First-principles data

We ran WC on AuMgRbSe2 (No. 67) and found that its unit cell volume is 551.1 Å³ and its number of formula units Z is 4.